Computed values

DFT (LDA) predicts that TiRhPdAg in Pmmm, No. 47 (remark: doubtful: it includes the strain energy of another functional's geometry) has a ΔH_f of -0.44 eV atom⁻¹.